Simulation summary

Q: What does r2SCAN give for Cr₂₃C₆ in Fm3̄m?
A: The E is 255 GPa.

Task: estimate the r2SCAN+rVV10 result for a-Si₀.₄₅C₀.₁₆N₀.₃₉ (mass density 2.666 g cm⁻³) (remark: a learned potential made the glass).
Answer: E 226.116 GPa, average nearest-neighbor bond length 1.819 Å, ΔE_form -0.589 eV/atom and p -9.279 GPa